Simulation summary

When Co3Ni12Ir (space group P4/mmm) is calculated with r2SCAN meta-GGA, the distance between the nearest cobalt and nickel atoms is 2.45 Å, the shortest Ni–Ni distance is 2.45 Å and the distance between the nearest nickel and iridium atoms is 2.52 Å.

When CaRhAs (space group P213) is calculated with r2SCAN meta-GGA, the distance between the nearest rhodium and arsenic atoms is 2.34 Å and the distance between the nearest calcium and arsenic atoms is 3.09 Å.

When LaFe (space group Fmmm) is calculated with r2SCAN+rVV10, the shortest Fe–Fe distance is 2.33 Å and the distance between the nearest lanthanum and iron atoms is 2.97 Å.

When LaRh2GeBi (space group P4/nmm) is calculated with r2SCAN meta-GGA, the distance between the nearest rhodium and germanium atoms is 2.49 Å, the distance between the nearest rhodium and bismuth atoms is 2.68 Å and the distance between the nearest lanthanum and germanium atoms is 3.25 Å.

When K2Ge4O7 (space group P-3m1) is calculated with r2SCAN meta-GGA, the distance between the nearest germanium and oxygen atoms is 1.73 Å and the distance between the nearest potassium and oxygen atoms is 2.85 Å.

When Ca2Pt2Zn (space group Immm) is calculated with r2SCAN meta-GGA, the distance between the nearest platinum and zinc atoms is 2.57 Å and the distance between the nearest calcium and platinum atoms is 3.01 Å.

We ran r2SCAN meta-GGA on CuInTiS3 (space group P21/m) and found that its distance between the nearest copper and sulfur atoms is 2.26 Å, its distance between the nearest titanium and sulfur atoms is 2.36 Å and its distance between the nearest indium and sulfur atoms is 2.99 Å.

We ran r2SCAN meta-GGA on V2RhGa (space group I4/mmm) and found that its distance between the nearest rhodium and gallium atoms is 2.56 Å and its shortest V–V distance is 2.56 Å.

We ran r2SCAN+rVV10 on K2ZnSiSe4 (space group Fddd) and found that its distance between the nearest silicon and selenium atoms is 2.28 Å, its distance between the nearest zinc and selenium atoms is 2.47 Å and its distance between the nearest potassium and selenium atoms is 3.39 Å.

When TmNiAl4 (space group Cmcm) is calculated with r2SCAN meta-GGA, the distance between the nearest nickel and aluminum atoms is 2.30 Å, the shortest Al–Al distance is 2.59 Å and the distance between the nearest thulium and aluminum atoms is 2.97 Å.

When CdBr (space group C2/m) is calculated with r2SCAN+rVV10, the shortest Cd–Cd distance is 2.64 Å and the distance between the nearest cadmium and bromine atoms is 2.79 Å.

We ran r2SCAN meta-GGA on Ni3InAs (space group Pbcm) and found that its distance between the nearest nickel and arsenic atoms is 2.34 Å and its distance between the nearest nickel and indium atoms is 2.63 Å.

We ran r2SCAN meta-GGA on La3Ag3Ga2 (space group Cmcm) and found that its distance between the nearest silver and gallium atoms is 2.66 Å and its distance between the nearest lanthanum and silver atoms is 3.20 Å.

When Ba3Sn (space group P63/m) is calculated with r2SCAN meta-GGA, the distance between the nearest barium and tin atoms is 3.56 Å.

When Li2PaWO6 (space group P-1) is calculated with r2SCAN meta-GGA, the distance between the nearest tungsten and oxygen atoms is 1.91 Å, the distance between the nearest lithium and oxygen atoms is 1.96 Å and the distance between the nearest protactinium and oxygen atoms is 2.16 Å.

We ran r2SCAN meta-GGA on Ca2AgAl (space group P21/m) and found that its distance between the nearest silver and aluminum atoms is 2.62 Å, its distance between the nearest calcium and silver atoms is 3.21 Å and its distance between the nearest calcium and aluminum atoms is 3.23 Å.